Crystal & Symmetry & Theory & Remark & Energy of mixing from Sr2SiO4 and Sr2GeO4 in the P21/c structure [meV/atom] \\
\hline
triclinic Sr₈SiGe₃O₁₆ & #1 & MS0 & doubtful: it includes the strain energy of another functional's geometry & 2.528 \\